Computed values

Formula  Space group  Method  Cohesive energy with spin-orbit coupling [eV/atom]
rubidium lanthanum iridium oxide RbLa9Ir4O24  I4/m  DFT (r2SCAN)  6.06
potassium lanthanum platinum oxide K3La3PtO8  R-3m  DFT (r2SCAN)  5.20
MgHf2Al3  P63/mmc  DFT (r2SCAN)  4.44
rubidium potassium iridium oxide Rb2K2IrO4  C2/m  DFT (r2SCAN)  3.69
rubidium lanthanum tungstate (RbLaW2O8)  C2/m  DFT (r2SCAN)  6.30
lithium manganese osmium oxide LiMnOsO6  C2  DFT (r2SCAN)  4.78
lithium tantalate (LiTaO3)  R-3c  DFT (r2SCAN)  6.45
osmium tetracarbonyl dichloride (OsC4O4Cl2)  C2/c  r2SCAN+rVV10  5.65